tin(IV) oxide (SnO2) [P3221] | DFT (PBEsol) | volume of the conventional unit cell: 148.0 Å³ | number of atoms in the cell: 9
Al3BP4 [P-43m] | DFT (PBEsol) | unit cell volume: 143.7 Å³ | number of atoms in the cell: 8
SrRhCoSn2 [P4/nmm] | PET-OMat-S (machine-learned potential) | unit cell volume: 216.3 Å³ | number of atoms in the cell: 10
Mn-Ni-Ga compound MnNi5Ga2 [I4/mmm] | DFT (r2SCAN) | unit-cell volume: 185.3 Å³ | number of formula units Z: 2 | volume per atom: 11.58 Å³
Hg6S2Se3Te [P3m1] | DFT (r2SCAN) | unit-cell volume (Z = 1): 353.3 Å³
PdMnTe2Se2 [P2/m] | DFT-LDA | cell volume V: 130.1 Å³ | number of formula units Z: 1
KOsOF4 [C2/m] | DFT (r2SCAN) | unit cell volume: 199.2 Å³ | number of atoms in the cell: 14 | volume per atom: 14.23 Å³
Cd4SSeTe2 [Pm] | Stillinger-Weber (force field) | volume of the conventional unit cell (8 atoms): 239.4 Å³ | volume per atom: 29.93 Å³
TaVCo3Cu [R3m] | r2SCAN+rVV10 (remark: doubtful: the cells may be in different spin or electronic states, so their differences needn't come from the stated change) | volume of the unit cell (hexagonal axes, Z = 3): 214.2 Å³
Li-In compound Li3In [Fm-3m] | PET-OMat-S (machine-learned potential) | volume of the unit cell: 291.9 Å³ | number of atoms in the cell: 16
sodium lithium cadmium oxide (NaLiCdO2) [P3m1] | DFT (r2SCAN) | unit cell volume (5 atoms): 61.86 Å³
La-Rh-Zn compound La4RhZn [F-43m] | DFT (r2SCAN) | cell volume (Z = 16): 2792 Å³
Sb14Te13S8 [R-3] | r2SCAN+rVV10 | unit cell volume (hexagonal axes, 105 atoms): 3132 Å³
Nb-Mn compound Nb5Mn [Cmmm] | SevenNet-l3i5 (machine-learned potential) | unit cell volume (12 atoms): 206.4 Å³
AuGeNbO5 [Pca21] | r2SCAN+rVV10 | cell volume V (32 atoms): 363.2 Å³
sodium lanthanum disulfide (NaLaS2) [R-3m] | DFT (r2SCAN) | cell volume V (hexagonal axes, 12 atoms): 306.8 Å³